Simulation summary

monoclinic C4H8BNaO4 (C2/c, monoclinic), holes in the valence band by r2SCAN + SOC → absolute Seebeck coefficient S(T = 300 K) at doping level N = 1e+18 cm⁻³ 677 uV/K, absolute Seebeck coefficient S(T = 300 K) at doping level N = 1e+19 cm⁻³ 479 uV/K, absolute Seebeck coefficient S(T = 300 K) at doping level N = 1e+20 cm⁻³ 283 uV/K, absolute Seebeck coefficient S(T = 300 K) at doping level N = 1e+21 cm⁻³ 99 uV/K
triclinic ordered Ga1.5Al0.5O3 (P-1, triclinic), electron carriers by HSE06 + SOC → absolute Seebeck coefficient S(T = 300 K) at doping level N = 1e+18 cm⁻³ -343 uV/K, absolute Seebeck coefficient S(T = 300 K) at doping level N = 1e+19 cm⁻³ -159 uV/K, absolute Seebeck coefficient S(T = 300 K) at doping level N = 1e+20 cm⁻³ -44 uV/K
rhombohedral ZrLi2TeO6 (R3, rhombohedral), electron carriers by HSE06 + SOC → absolute Seebeck coefficient S(T = 300 K) at doping level N = 1e+18 cm⁻³ -554 uV/K, absolute Seebeck coefficient S(T = 300 K) at doping level N = 1e+19 cm⁻³ -357 uV/K, absolute Seebeck coefficient S(T = 300 K) at doping level N = 1e+20 cm⁻³ -171 uV/K, absolute Seebeck coefficient S(T = 300 K) at doping level N = 1e+21 cm⁻³ -50 uV/K
monoclinic Na2TeO3 (P21/c, monoclinic), holes in the valence band by HSE06 + SOC → absolute Seebeck coefficient S(T = 300 K) at doping level N = 1e+18 cm⁻³ 552 uV/K, absolute Seebeck coefficient S(T = 300 K) at doping level N = 1e+19 cm⁻³ 356 uV/K, absolute Seebeck coefficient S(T = 300 K) at doping level N = 1e+20 cm⁻³ 171 uV/K, absolute Seebeck coefficient S(T = 300 K) at doping level N = 1e+21 cm⁻³ 36 uV/K
triclinic ordered Hf0.5Ti0.5O2 (P1, triclinic), holes in the valence band by r2SCAN + SOC → absolute Seebeck coefficient S(T = 300 K) at doping level N = 1e+18 cm⁻³ 704 uV/K, absolute Seebeck coefficient S(T = 300 K) at doping level N = 1e+19 cm⁻³ 506 uV/K, absolute Seebeck coefficient S(T = 300 K) at doping level N = 1e+20 cm⁻³ 311 uV/K, absolute Seebeck coefficient S(T = 300 K) at doping level N = 1e+21 cm⁻³ 136 uV/K
defect chalcopyrite Ga2HgSe4, electron carriers by HSE06 + SOC → absolute Seebeck coefficient S(T = 300 K) at doping level N = 1e+18 cm⁻³ -255 uV/K, absolute Seebeck coefficient S(T = 300 K) at doping level N = 1e+19 cm⁻³ -95 uV/K, absolute Seebeck coefficient S(T = 300 K) at doping level N = 1e+20 cm⁻³ -26 uV/K
2-MnP4, holes in the valence band by r2SCAN + SOC (remark: The undoped crystal's own electrons and holes change the coefficient by 10 μV/K or more up to 10¹⁸ per cm³ at 600 K and up to 10²⁰ at 900 K, and the second set's often at heavier doping and lower temperature too. Those values, of which some even have their sign reversed, hang on the gap, and on giving electrons and holes the same relaxation time. r2SCAN usually makes a gap too narrow. HSE06 gives these bands a gap of 1.52 eV) → absolute Seebeck coefficient S(T = 300 K) at doping level N = 1e+18 cm⁻³ 574 uV/K, absolute Seebeck coefficient S(T = 300 K) at doping level N = 1e+19 cm⁻³ 378 uV/K, absolute Seebeck coefficient S(T = 300 K) at doping level N = 1e+20 cm⁻³ 199 uV/K, absolute Seebeck coefficient S(T = 300 K) at doping level N = 1e+21 cm⁻³ 100 uV/K
sulvanite NbCu3Se4, electron carriers by r2SCAN + SOC → absolute Seebeck coefficient S(T = 300 K) at doping level N = 1e+18 cm⁻³ -608 uV/K, absolute Seebeck coefficient S(T = 300 K) at doping level N = 1e+19 cm⁻³ -410 uV/K, absolute Seebeck coefficient S(T = 300 K) at doping level N = 1e+20 cm⁻³ -219 uV/K, absolute Seebeck coefficient S(T = 300 K) at doping level N = 1e+21 cm⁻³ -73 uV/K
monoclinic HoP5 (P21/m, monoclinic), holes in the valence band by r2SCAN + SOC (remark: The undoped crystal's own electrons and holes change the coefficient by 10 μV/K or more up to 10¹⁹ per cm³ at 600 K and up to 10²⁰ at 900 K, and the second set's often at heavier doping and lower temperature too. Those values, of which some even have their sign reversed, hang on the gap, and on giving electrons and holes the same relaxation time. r2SCAN usually makes a gap too narrow. In the DFT code and without spin-orbit coupling, HSE06 gives these bands a gap of 0.67 eV) → absolute Seebeck coefficient S(T = 300 K) at doping level N = 1e+18 cm⁻³ 450 uV/K, absolute Seebeck coefficient S(T = 300 K) at doping level N = 1e+19 cm⁻³ 260 uV/K, absolute Seebeck coefficient S(T = 300 K) at doping level N = 1e+20 cm⁻³ 104 uV/K, absolute Seebeck coefficient S(T = 300 K) at doping level N = 1e+21 cm⁻³ 52 uV/K
chalcopyrite SnBeP2, holes in the valence band by r2SCAN + SOC → absolute Seebeck coefficient S(T = 300 K) at doping level N = 1e+18 cm⁻³ 462 uV/K, absolute Seebeck coefficient S(T = 300 K) at doping level N = 1e+19 cm⁻³ 275 uV/K, absolute Seebeck coefficient S(T = 300 K) at doping level N = 1e+20 cm⁻³ 126 uV/K, absolute Seebeck coefficient S(T = 300 K) at doping level N = 1e+21 cm⁻³ 41 uV/K
monoclinic SnRhTe (P21/c, monoclinic), electron carriers by r2SCAN + SOC (remark: The undoped crystal's own electrons and holes change the coefficient by 10 μV/K or more up to 10¹⁸ per cm³ at 300 K, up to 10¹⁹ at 600 K and up to 10²⁰ at 900 K, and the second set's often at heavier doping and lower temperature too. Those values, of which some even have their sign reversed, hang on the gap, and on giving electrons and holes the same relaxation time. r2SCAN usually makes a gap too narrow. HSE06 gives these bands a gap of 0.49 eV) → absolute Seebeck coefficient S(T = 300 K) at doping level N = 1e+18 cm⁻³ -398 uV/K, absolute Seebeck coefficient S(T = 300 K) at doping level N = 1e+19 cm⁻³ -239 uV/K, absolute Seebeck coefficient S(T = 300 K) at doping level N = 1e+20 cm⁻³ -123 uV/K, absolute Seebeck coefficient S(T = 300 K) at doping level N = 1e+21 cm⁻³ -61 uV/K
InAl2As3 (Cc), electrons by r2SCAN + SOC → absolute Seebeck coefficient S(T = 300 K) at doping level N = 1e+18 cm⁻³ -378 uV/K, absolute Seebeck coefficient S(T = 300 K) at doping level N = 1e+19 cm⁻³ -220 uV/K, absolute Seebeck coefficient S(T = 300 K) at doping level N = 1e+20 cm⁻³ -105 uV/K, absolute Seebeck coefficient S(T = 300 K) at doping level N = 1e+21 cm⁻³ -45 uV/K
monoclinic RbSbO2 (C2/c, monoclinic), holes in the valence band by r2SCAN + SOC → absolute Seebeck coefficient S(T = 300 K) at doping level N = 1e+18 cm⁻³ 733 uV/K, absolute Seebeck coefficient S(T = 300 K) at doping level N = 1e+19 cm⁻³ 535 uV/K, absolute Seebeck coefficient S(T = 300 K) at doping level N = 1e+20 cm⁻³ 337 uV/K, absolute Seebeck coefficient S(T = 300 K) at doping level N = 1e+21 cm⁻³ 144 uV/K
CaTiS3 (Pnma), electrons by HSE06 + SOC → absolute Seebeck coefficient S(T = 300 K) at doping level N = 1e+18 cm⁻³ -582 uV/K, absolute Seebeck coefficient S(T = 300 K) at doping level N = 1e+19 cm⁻³ -384 uV/K, absolute Seebeck coefficient S(T = 300 K) at doping level N = 1e+20 cm⁻³ -191 uV/K, absolute Seebeck coefficient S(T = 300 K) at doping level N = 1e+21 cm⁻³ -51 uV/K
Ba3TiSn2O9 (P-3m1), electrons by HSE06 + SOC → absolute Seebeck coefficient S(T = 300 K) at doping level N = 1e+18 cm⁻³ -367 uV/K, absolute Seebeck coefficient S(T = 300 K) at doping level N = 1e+19 cm⁻³ -180 uV/K, absolute Seebeck coefficient S(T = 300 K) at doping level N = 1e+20 cm⁻³ -54 uV/K, absolute Seebeck coefficient S(T = 300 K) at doping level N = 1e+21 cm⁻³ -59 uV/K
monoclinic V2Sr2O7 (C2/m, monoclinic), electron carriers by r2SCAN + SOC → absolute Seebeck coefficient S(T = 300 K) at doping level N = 1e+18 cm⁻³ -741 uV/K, absolute Seebeck coefficient S(T = 300 K) at doping level N = 1e+19 cm⁻³ -542 uV/K, absolute Seebeck coefficient S(T = 300 K) at doping level N = 1e+20 cm⁻³ -346 uV/K, absolute Seebeck coefficient S(T = 300 K) at doping level N = 1e+21 cm⁻³ -164 uV/K
orthorhombic BeZnSe2 (Pna21, orthorhombic), electron carriers by HSE06 + SOC → absolute Seebeck coefficient S(T = 300 K) at doping level N = 1e+18 cm⁻³ -293 uV/K, absolute Seebeck coefficient S(T = 300 K) at doping level N = 1e+19 cm⁻³ -129 uV/K, absolute Seebeck coefficient S(T = 300 K) at doping level N = 1e+20 cm⁻³ -114 uV/K, absolute Seebeck coefficient S(T = 300 K) at doping level N = 1e+21 cm⁻³ -51 uV/K
monoclinic ScAs3O9 (Cc, monoclinic), electron carriers by HSE06 + SOC → absolute Seebeck coefficient S(T = 300 K) at doping level N = 1e+18 cm⁻³ -429 uV/K, absolute Seebeck coefficient S(T = 300 K) at doping level N = 1e+19 cm⁻³ -237 uV/K, absolute Seebeck coefficient S(T = 300 K) at doping level N = 1e+20 cm⁻³ -82 uV/K, absolute Seebeck coefficient S(T = 300 K) at doping level N = 1e+21 cm⁻³ -17 uV/K
α-B, electron carriers by r2SCAN + SOC → absolute Seebeck coefficient S(T = 300 K) at doping level N = 1e+18 cm⁻³ -647 uV/K, absolute Seebeck coefficient S(T = 300 K) at doping level N = 1e+19 cm⁻³ -449 uV/K, absolute Seebeck coefficient S(T = 300 K) at doping level N = 1e+20 cm⁻³ -257 uV/K, absolute Seebeck coefficient S(T = 300 K) at doping level N = 1e+21 cm⁻³ -93 uV/K
tetragonal Cu2SrBaSe2F2 (P4mm, tetragonal), holes in the valence band by r2SCAN + SOC → absolute Seebeck coefficient S(T = 300 K) at doping level N = 1e+18 cm⁻³ 577 uV/K, absolute Seebeck coefficient S(T = 300 K) at doping level N = 1e+19 cm⁻³ 380 uV/K, absolute Seebeck coefficient S(T = 300 K) at doping level N = 1e+20 cm⁻³ 198 uV/K, absolute Seebeck coefficient S(T = 300 K) at doping level N = 1e+21 cm⁻³ 66 uV/K
NaNbO2F2 (P21/c), electrons by r2SCAN + SOC → absolute Seebeck coefficient S(T = 300 K) at doping level N = 1e+18 cm⁻³ -745 uV/K, absolute Seebeck coefficient S(T = 300 K) at doping level N = 1e+19 cm⁻³ -546 uV/K, absolute Seebeck coefficient S(T = 300 K) at doping level N = 1e+20 cm⁻³ -348 uV/K, absolute Seebeck coefficient S(T = 300 K) at doping level N = 1e+21 cm⁻³ -145 uV/K
hexagonal La3WO9B (P63, hexagonal), electron carriers by r2SCAN + SOC (remark: The electrons are so heavy that they may hop rather than move in bands, which the calculation assumes) → absolute Seebeck coefficient S(T = 300 K) at doping level N = 1e+18 cm⁻³ -679 uV/K, absolute Seebeck coefficient S(T = 300 K) at doping level N = 1e+19 cm⁻³ -480 uV/K, absolute Seebeck coefficient S(T = 300 K) at doping level N = 1e+20 cm⁻³ -283 uV/K, absolute Seebeck coefficient S(T = 300 K) at doping level N = 1e+21 cm⁻³ -95 uV/K
LiP (P21/c), electrons by r2SCAN + SOC (remark: The undoped crystal's own electrons and holes change the coefficient by 10 μV/K or more up to 10¹⁸ per cm³ at 900 K, and the second set's often at heavier doping and lower temperature too. Those values hang on the gap, and on giving electrons and holes the same relaxation time. r2SCAN usually makes a gap too narrow. HSE06 gives these bands a gap of 1.49 eV) → absolute Seebeck coefficient S(T = 300 K) at doping level N = 1e+18 cm⁻³ -428 uV/K, absolute Seebeck coefficient S(T = 300 K) at doping level N = 1e+19 cm⁻³ -237 uV/K, absolute Seebeck coefficient S(T = 300 K) at doping level N = 1e+20 cm⁻³ -91 uV/K, absolute Seebeck coefficient S(T = 300 K) at doping level N = 1e+21 cm⁻³ -51 uV/K
monoclinic C8H16Au2N8Zn (C2/m, monoclinic), electron carriers by HSE06 + SOC → absolute Seebeck coefficient S(T = 300 K) at doping level N = 1e+18 cm⁻³ -555 uV/K, absolute Seebeck coefficient S(T = 300 K) at doping level N = 1e+19 cm⁻³ -358 uV/K, absolute Seebeck coefficient S(T = 300 K) at doping level N = 1e+20 cm⁻³ -174 uV/K, absolute Seebeck coefficient S(T = 300 K) at doping level N = 1e+21 cm⁻³ -16 uV/K